Simulation summary

La2RhPdGe4 [Amm2] | r2SCAN meta-GGA | absorption of a small sphere in water (400 to 700 nm): 18 μm²/μm³ | absorption of a small sphere in water (700 to 1350 nm): 7.2 μm²/μm³
Mg8Bi [I4/mmm] | r2SCAN meta-GGA | absorption of a small sphere in water (400 to 700 nm): 9.0 μm²/μm³ | absorption of a small sphere in water (700 to 1350 nm): 1.8 μm²/μm³
Ag2 Ca2 Sr1 [I4/mmm] | r2SCAN meta-GGA | absorption of a small sphere in water (400 to 700 nm): 63 μm²/μm³ | absorption of a small sphere in water (700 to 1350 nm): 4.5 μm²/μm³
Ba3 Pt1 [Cmcm] | r2SCAN+rVV10 | absorption of a small sphere in water (400 to 700 nm): 34 μm²/μm³ | absorption of a small sphere in water (700 to 1350 nm): 7.8 μm²/μm³
BaPd2SnSe4 [I-42m] | r2SCAN+rVV10 | absorption of a small sphere in water (400 to 700 nm): 16 μm²/μm³ | absorption of a small sphere in water (700 to 1350 nm): 8.1 μm²/μm³
Ga2 Sr1 Zn4 [Cmmm] | r2SCAN meta-GGA | absorption of a small sphere in water (400 to 700 nm): 10 μm²/μm³ | absorption of a small sphere in water (700 to 1350 nm): 5.7 μm²/μm³
Sb6 Y5 Zr1 [C2/m] | r2SCAN+rVV10 | absorption of a small sphere in water (400 to 700 nm): 13 μm²/μm³ | absorption of a small sphere in water (700 to 1350 nm): 5.3 μm²/μm³
Pd1 Pt1 Sr4 [I4_1/amd] | r2SCAN meta-GGA | absorption of a small sphere in water (400 to 700 nm): 45 μm²/μm³ | absorption of a small sphere in water (700 to 1350 nm): 5.4 μm²/μm³
Al3 Pt4 Sr2 [Cmce] | r2SCAN meta-GGA | absorption of a small sphere in water (400 to 700 nm): 22 μm²/μm³ | absorption of a small sphere in water (700 to 1350 nm): 5.2 μm²/μm³
Ce1 K3 Pb2 Se6 [C2/m] | r2SCAN+rVV10 | absorption of a small sphere in water (400 to 700 nm): 6.5 μm²/μm³ | absorption of a small sphere in water (700 to 1350 nm): 4.7 μm²/μm³
Hf2Ru5ZnB2 [P4/mbm] | r2SCAN meta-GGA | absorption of a small sphere in water (400 to 700 nm): 10 μm²/μm³ | absorption of a small sphere in water (700 to 1350 nm): 6.1 μm²/μm³
Ag2 Mg1 Pd3 [Cmmm] | r2SCAN meta-GGA | absorption of a small sphere in water (400 to 700 nm): 22 μm²/μm³ | absorption of a small sphere in water (700 to 1350 nm): 5.6 μm²/μm³
TaRh2Pt [P4/mmm] | r2SCAN meta-GGA | absorption of a small sphere in water (400 to 700 nm): 6.1 μm²/μm³ | absorption of a small sphere in water (700 to 1350 nm): 3.3 μm²/μm³
La3Y [I4/mmm] | r2SCAN meta-GGA | absorption of a small sphere in water (400 to 700 nm): 15 μm²/μm³ | absorption of a small sphere in water (700 to 1350 nm): 3.7 μm²/μm³
SrAu2Zn [Pnma] | r2SCAN meta-GGA | absorption of a small sphere in water (400 to 700 nm): 23 μm²/μm³ | absorption of a small sphere in water (700 to 1350 nm): 5.7 μm²/μm³
Au3 Ga4 Rh1 Y2 [P-4m2] | r2SCAN meta-GGA | absorption of a small sphere in water (400 to 700 nm): 18 μm²/μm³ | absorption of a small sphere in water (700 to 1350 nm): 5.9 μm²/μm³
Ti4TaRh5 [P4/mmm] | r2SCAN meta-GGA | absorption of a small sphere in water (400 to 700 nm): 11 μm²/μm³ | absorption of a small sphere in water (700 to 1350 nm): 4.6 μm²/μm³
P4 W5 [I4/m] | r2SCAN meta-GGA | absorption of a small sphere in water (400 to 700 nm): 11 μm²/μm³ | absorption of a small sphere in water (700 to 1350 nm): 4.9 μm²/μm³
Y2Pd5Au [I4/mmm] | r2SCAN meta-GGA | absorption of a small sphere in water (400 to 700 nm): 9.6 μm²/μm³ | absorption of a small sphere in water (700 to 1350 nm): 2.8 μm²/μm³
Hf1 Pd6 Sb1 [P4/mmm] | r2SCAN meta-GGA | absorption of a small sphere in water (400 to 700 nm): 10 μm²/μm³ | absorption of a small sphere in water (700 to 1350 nm): 3.6 μm²/μm³
Y6WTe2 [P-62m] | r2SCAN+rVV10 | absorption of a small sphere in water (400 to 700 nm): 21 μm²/μm³ | absorption of a small sphere in water (700 to 1350 nm): 5.2 μm²/μm³
N2 Si1 Ti4 Zn1 [P-6m2] | r2SCAN meta-GGA | absorption of a small sphere in water (400 to 700 nm): 16 μm²/μm³ | absorption of a small sphere in water (700 to 1350 nm): 5.2 μm²/μm³
Ca5 Cd3 [P4/mmm] | r2SCAN meta-GGA | absorption of a small sphere in water (400 to 700 nm): 49 μm²/μm³ | absorption of a small sphere in water (700 to 1350 nm): 4.2 μm²/μm³
AgZnGa2 [Pmna] | r2SCAN meta-GGA | absorption of a small sphere in water (400 to 700 nm): 7.2 μm²/μm³ | absorption of a small sphere in water (700 to 1350 nm): 2.2 μm²/μm³